Computed values

Crystal	Functional	VBO (CuGaSe₂ relative to ZrSe₃) [eV]	CBO (CuGaSe₂ relative to ZrSe₃) [eV]
tetragonal copper gallium diselenide (110) on monoclinic zirconium triselenide (001)	r2SCAN+rVV10 with HSE06 band edges	0.03	0.45